tetragonal BaPdSn$_{3}$ [I4mm] / PBE / cell volume (Z = 2) 279.1 Å³